Within r2SCAN, Cs₃BaP₂O₈ (space group C2/m) is found to have an E_VBM − E_VBM(opposite spin) of 0.31 eV.